{"formula": "Pd9LaBa2", "sg": "R-3m, rhombohedral", "xc": "DFT (r2SCAN)", "calculated band gap [eV]": 0.00}
{"formula": "rutile TiO2", "sg": "P4_2/mnm, tetragonal", "case": "complex formed by a fluorine dopant on an oxygen site and a titanium-site vacancy (F(O)–V(Ti))", "xc": "DFT (r2SCAN)", "remark": "sensitive to the host's soft mode; the host may rearrange around F_O–v_Ti(+1); the host may rearrange around F_O–v_Ti(0); F_O–v_Ti can rearrange into a lower defect", "metastable transition level above valence band (+1/0) [eV]": 0.60}
{"formula": "HgK2S2", "sg": "Pbcm, orthorhombic", "xc": "r2SCAN+rVV10", "shear modulus [GPa]": 9.8, "Young's modulus [GPa]": 25.2, "Poisson ratio": 0.29, "density [g/cm³]": 3.83, "hydrostatic bulk modulus [GPa]": 18.4, "universal anisotropy index": 0.56}
{"formula": "cuspidine (Ca4Si2O7F2)", "case": "T/K = 300", "xc": "DFT (r2SCAN)", "cubic forces at classical thermal displacements percent of harmonic": 15, "four phonon percent of heat carrying phonons scattering": 23, "tunnelling percent of conductivity": 51}
{"formula": "ferroelectric Al2BaO4", "case": "(10-12) surface plane", "xc": "DFT (r2SCAN)", "surface energy [J/m2]": 1.52}
{"formula": "Nb2V2CN3", "sg": "P4mm, tetragonal", "xc": "PET-OMAD-S (machine-learned potential)", "volume [Å³/atom]": 9.7}
{"formula": "MgWO4(010)–Pd(111) interface", "xc": "r2SCAN+rVV10 with HSE06 band edges", "electron barrier [eV]": 1.35}
{"formula": "SrMgTe2", "sg": "R-3m", "xc": "hybrid DFT (HSE06)", "remark": "doubtful: it includes the strain energy of another functional's geometry", "energy of formation [eV/atom]": -1.42}
{"formula": "delafossite AlCuO2", "sg": "R-3m, rhombohedral", "case": "neutral oxygen-site vacancy (V(O)), O-rich limit", "xc": "DFT (r2SCAN)", "unrelaxed formation energy [eV]": 6.52, "change of net moment [μB]": 0.0}
{"formula": "C15H19BBr2Fe", "sg": "P-1", "xc": "hybrid DFT (HSE06)", "calculated band gap [eV]": 3.55}
{"formula": "CeMnFeGe2", "sg": "I-4m2", "xc": "DFT (r2SCAN)", "largest spin moment on one atom [μB]": 3.608}
{"formula": "film of a-Nb0.8Sc0.2O2.3 on 4H-SiC", "xc": "dielectric-dependent PBE0", "remark": "a learned potential made the glass", "calculated insulator gap [eV]": 5.28}
{"formula": "Cu2InAlSe2S2", "sg": "C2", "case": "holes", "xc": "r2SCAN with spin–orbit coupling", "remark": "The undoped crystal's own electrons and holes change the coefficient by 10 μV/K or more up to 10¹⁸ per cm³ at 900 K, and the second set's often at heavier doping and lower temperature too. Those values hang on the gap, and on giving electrons and holes the same relaxation time. r2SCAN usually makes a gap too narrow. HSE06 gives these bands a gap of 1.71 eV", "Seebeck coefficient at 300 K (doping 1e+18 per cm³) [μV/K]": 635, "Seebeck coefficient at 300 K (doping 1e+19 per cm³) [μV/K]": 438, "Seebeck coefficient at 300 K (doping 1e+20 per cm³) [μV/K]": 248, "Seebeck coefficient at 300 K (doping 1e+21 per cm³) [μV/K]": 101}
{"formula": "GaBiCl4", "sg": "C2/c, monoclinic", "case": "free carriers (electrons)", "xc": "r2SCAN with spin–orbit coupling", "Seebeck coefficient at 900 K (doping 1e+18 per cm³) [μV/K]": -696, "Seebeck coefficient at 900 K (doping 1e+19 per cm³) [μV/K]": -498, "Seebeck coefficient at 900 K (doping 1e+20 per cm³) [μV/K]": -300, "Seebeck coefficient at 900 K (doping 1e+21 per cm³) [μV/K]": -104}
{"formula": "Mn2CoAl", "sg": "F-43m", "case": "(331) surface", "xc": "DFT (r2SCAN)", "surface energy [J/m2]": 2.36}
{"formula": "W-terminated WC(0001)–Ca(001) interface", "xc": "r2SCAN+rVV10", "work of separation [J/m²]": 1.96, "work of adhesion (at most twice the metal's surface energy) [J/m²]": 1.10, "contact angle [degrees]": 0, "spacing [Å]": 2.80}
{"formula": "Na3NbF7", "sg": "Cm", "xc": "r2SCAN shifted to the HSE06 gap", "refractive index at 589 nm (at 14° from a)": 1.44, "refractive index at 589 nm (along b)": 1.46, "refractive index at 589 nm (at 47° from c)": 1.47}
{"formula": "Ag3PS4", "sg": "Pmn2_1, orthorhombic", "case": "positive charge carriers (holes)", "xc": "r2SCAN with spin–orbit coupling", "Seebeck coefficient at 600 K (doping 1e+18 per cm³) [μV/K]": 617, "Seebeck coefficient at 600 K (doping 1e+19 per cm³) [μV/K]": 420, "Seebeck coefficient at 600 K (doping 1e+20 per cm³) [μV/K]": 230, "Seebeck coefficient at 600 K (doping 1e+21 per cm³) [μV/K]": 88}
{"formula": "Th4CeO10", "sg": "R-3m, rhombohedral", "xc": "DFT (r2SCAN)", "mean electron mass [m_e]": 11.00}
{"formula": "TaLuB4", "sg": "Immm, orthorhombic", "xc": "DFT (r2SCAN)", "reflectance (450 nm) [%]": 48, "reflectance (550 nm) [%]": 52, "reflectance (633 nm) [%]": 55, "reflectance (650 nm) [%]": 56}
{"formula": "TaAlO4", "sg": "C2/m, monoclinic", "xc": "DFT (r2SCAN)", "isochoric specific heat at 298 K [J/(g K)]": 0.384}
{"formula": "Ga2InTeSe2", "sg": "P3m1, trigonal", "case": "+3.6% equibiaxial strain in (0001), other strain components zero", "xc": "rVV10", "remark": "without LO-TO splitting", "top optical phonon [cm-1]": 250}
{"formula": "NiSrGeN", "sg": "P4/nmm, tetragonal", "xc": "DFT (r2SCAN)", "mean Bader basin volume (Sr) [Å³]": 17.1, "mean Bader basin volume (Ni) [Å³]": 14.6, "mean Bader basin volume (Ge) [Å³]": 16.1, "mean Bader basin volume (N) [Å³]": 17.3}
{"formula": "α-Si3N4", "sg": "P31c", "case": "Cr on Si's site, site 6c at 0.08 0.51 0, in the growth that favours it most", "xc": "r2SCAN with HSE06 band edges", "formation energy with Fermi level at valence band top (charge +2) [eV]": 0.71, "formation energy with Fermi level at valence band top (charge +1) [eV]": 0.77, "formation energy with Fermi level at valence band top (charge 0) [eV]": 1.66, "formation energy with Fermi level at valence band top (charge -1) [eV]": 5.03, "formation energy with Fermi level at valence band top (charge -2) [eV]": 9.89, "formation energy with Fermi level at valence band top (charge -3) [eV]": 16.11}
{"formula": "NpPtCaO6", "sg": "P-31c, trigonal", "xc": "DFT (r2SCAN)", "energy above hull [meV/atom]": 33, "cohesive energy [eV/atom]": 5.58, "density [g/cm³]": 7.59, "formation energy with spin-orbit coupling [eV/atom]": -2.384}
{"formula": "K3SF", "sg": "Pm-3m, cubic", "xc": "PET-OMat-S (machine-learned potential)", "shear modulus (Hill average) [GPa]": 14.57, "Young's modulus (Hill average) [GPa]": 36.16, "elastic constant C11 [GPa]": 55.01, "elastic constant C12 [GPa]": 7.35, "elastic constant C44 [GPa]": 10.37, "Poisson's ratio (Hill average)": 0.241}
{"formula": "FeCm3O6", "sg": "Cmc2_1, orthorhombic", "xc": "r2SCAN+U", "energy above hull [meV/atom]": 1, "density [g/cm³]": 10.19, "net moment [μB per formula unit]": 0.00, "formation energy with spin-orbit coupling [eV/atom]": -3.133}
{"formula": "Al3IrSc3Ge2", "sg": "P-62m, hexagonal", "xc": "DFT (r2SCAN)", "states at the Fermi level per eV per atom of its element (Sc 3d)": 0.52, "states at the Fermi level per eV per atom of its element (Ir 5d)": 0.20, "states at the Fermi level per eV per atom of its element (Al 3p)": 0.13, "states at the Fermi level per eV per atom of its element (Ge 4s)": 0.009, "states at the Fermi level per eV per atom of its element (Ge 4p)": 0.059}
{"formula": "IrKAsO6", "sg": "P312, trigonal", "xc": "DFT (r2SCAN)", "hole mass (in the ab plane) [m_e]": 5.3}
{"formula": "BiNaFr2", "sg": "P6_3/mmc, hexagonal", "xc": "r2SCAN+rVV10", "field gradient Vzz (Fr) [×10²¹ V/m²]": -2.75, "field gradient's asymmetry (Fr)": 0.00, "field gradient Vzz (Na) [×10²¹ V/m²]": 1.62, "field gradient's asymmetry (Na)": 0.00, "quadrupole coupling size (Na) [MHz]": 4.08, "highest NQR line (Na) [MHz]": 2.04}
{"formula": "Ca2FeGaO5", "sg": "Pnma", "xc": "r2SCAN+U", "net moment [μB/atom]": 0.00}
{"formula": "Na3V5O14", "sg": "P31m", "xc": "DFT (r2SCAN)", "distance to the next valence band [eV]": 0.00}